Computed values

We ran r2SCAN+U on UBaO4 [Pbcm] and found that its unit cell volume (24 atoms) is 389.8 Å³.
We ran r2SCAN+U on RuZrCoO6 [P-31c] and found that its unit cell volume (18 atoms) is 187.6 Å³ and its volume per atom is 10.42 Å³.
When TaSiCSn [Pmm2] is calculated with PET-OMat-S (machine-learned potential), the unit cell volume (Z = 1) is 68.35 Å³ and the volume per atom is 17.09 Å³.
We ran PET-OMat-S (machine-learned potential) on Ga4In3P6As [R3m] and found that its unit cell volume (hexagonal axes) is 993.2 Å³ and its number of formula units Z is 3.
When GeSi2As3 [Cm] is calculated with r2SCAN+D4, the unit cell volume (Z = 4) is 561.6 Å³ and the volume per atom is 23.40 Å³.
When Pb2MnNSb [P4/mmm] is calculated with PET-OMat-S (machine-learned potential) (remark: not the ground state), the unit cell volume is 117.5 Å³, the number of atoms in the cell is 5 and the volume per atom is 23.50 Å³.
We ran r2SCAN on InPt5 [Cmmm] and found that its unit cell volume (Z = 2) is 190.6 Å³.
We ran LDA on ZnPbSSe [Pmm2] and found that its unit cell volume is 106.4 Å³, its number of formula units Z is 1 and its volume per atom is 26.61 Å³.
We ran r2SCANh on Ga8CuAg15B8O32 [I-4] and found that its unit cell volume (Z = 2) is 1417 Å³ and its volume per atom is 11.07 Å³.
We ran revPBE on Y3Ga5O12 [Ia-3d] and found that its unit cell volume (160 atoms) is 1950 Å³.
We ran SevenNet-l3i5 (machine-learned potential) on PdTiSi2 [Pmc2_1] (remark: doubtful: it relaxed to a cell whose proportions differ from the given one's by over 8%) and found that its unit cell volume (Z = 2) is 119.7 Å³.
When Pt2InSe3 [P-3m1] is calculated with r2SCAN+rVV10, the unit cell volume is 253.3 Å³, the number of formula units Z is 2 and the volume per atom is 21.11 Å³.
We ran PET-OMAD-S (machine-learned potential) on MgGeBi2 [I-42d] and found that its unit cell volume (16 atoms) is 546.7 Å³.
When Pb3Hg2SeTe4 [R-3m] is calculated with TM, the unit cell volume (hexagonal axes) is 902.4 Å³ and the number of formula units Z is 3.
When In4NP2As [P-4m2] is calculated with GFN1-xTB (tight binding), the unit cell volume is 194.0 Å³, the number of formula units Z is 1 and the volume per atom is 24.26 Å³.
When AgAuCaLa [F-43m] is calculated with LDA, the unit cell volume is 381.3 Å³, the number of atoms in the cell is 16 and the volume per atom is 23.83 Å³.